DFT results

With r2SCAN+rVV10, we obtain for Ba2MnScSe5 (space group Cmc21, #36) an E_above_hull of 48 meV/atom, a cohesive energy (E_coh) of 4.67 eV per atom, a Fermi-level density of states of 0.27 per eV per atom, a bare electronic specific heat coefficient γ of 5.76 mJ/(mol K²) and a calculated density of 5.11 g/cm³.
With PBEsol+DMFT, we obtain for Co3PtAl4 (space group Im-3m, #229) a Sommerfeld constant of 36.952 mJ/(mol K²).
With PBEsol+DMFT, we obtain for CaCo3CuB (space group P6/mmm) (+1.5% biaxial strain in the (0001) plane, other dimensions held) a Sommerfeld constant of 47.976 mJ/(mol K²).
Calculations on PdAuBi4 (space group P21/c, #14) with r2SCAN+rVV10 yield an E_above_hull of 18 meV/atom, a cohesive energy (E_coh) of 3.18 eV per atom, a Fermi-level density of states of 0.52 per eV per atom, a bare electronic specific heat coefficient γ of 7.32 mJ/(mol K²), a calculated density of 11.86 g/cm³ and an E_form (SOC) of -0.078 eV per atom.
With PBEsol+DMFT, we obtain for YCr2Si2 (space group I4/mmm, #139) (-2% (001) biaxial strain) a Sommerfeld constant of 37.340 mJ/(mol K²).
Calculations on rosiaite-type manganese(II) antimonate (MnSb2O6) with r2SCAN+U yield a CV,m at 50 K of 22.5 J/(mol K), a CV,m at 100 K of 63.0 J/(mol K), a CV,m at 200 K of 126.0 J/(mol K), a CV,m at 298 K of 164.7 J/(mol K), a CV,m at 600 K of 206.1 J/(mol K) and a CV,m at 1000 K of 217.8 J/(mol K).
Calculations on CaPdAs2 (space group Cmcm, #63) with DFT (r2SCAN) yield an E_above_hull of 62 meV/atom, a cohesive energy (E_coh) of 3.78 eV per atom, a Fermi-level density of states of 0.17 per eV per atom, a bare electronic specific heat coefficient γ of 1.60 mJ/(mol K²) and a calculated density of 5.83 g/cm³.
With r2SCAN+rVV10, we obtain for CaVSb3 (space group Pbcm, #57) an E_above_hull of 12 meV/atom, a cohesive energy (E_coh) of 3.65 eV per atom, a Fermi-level density of states of 0.21 per eV per atom, a bare electronic specific heat coefficient γ of 2.45 mJ/(mol K²), a calculated density of 6.02 g/cm³ and an E_form (SOC) of -0.546 eV per atom.
Calculations on CsOsTaO6 (space group Imma, #74) with DFT (r2SCAN) yield an E_above_hull of 7 meV/atom, a cohesive energy (E_coh) of 5.87 eV per atom, a Fermi-level density of states of 0.49 per eV per atom, a bare electronic specific heat coefficient γ of 10.44 mJ/(mol K²), a calculated density of 7.22 g/cm³ and an E_form (SOC) of -2.115 eV per atom.
With DFT (r2SCAN), we obtain for Tb3MnB7 (space group Cmcm, #63) an E_above_hull of 0.0 meV/atom, a Fermi-level density of states of 0.21 per eV per atom, a bare electronic specific heat coefficient γ of 5.4 mJ/(mol K²), a calculated density of 7.92 g/cm³ and a net magnetic moment excluding 4f moments of 0.00 μB per formula unit.
Calculations on Mg2In2Sn (space group C2/c, #15) with DFT (r2SCAN) yield an E_above_hull of 111 meV/atom, a cohesive energy (E_coh) of 2.34 eV per atom, a Fermi-level density of states of 0.37 per eV per atom, a bare electronic specific heat coefficient γ of 4.35 mJ/(mol K²), a calculated density of 5.19 g/cm³ and an E_form (SOC) of -0.047 eV per atom.
With PBEsol+DMFT, we obtain for L12 VPd3 (under uniaxial strain of +4.5% in the [001] direction) (remark: doubtful: differences from other cells or methods may come from unequal k-meshes, smearings or other settings) a Sommerfeld constant of 72.40 mJ/(mol K²).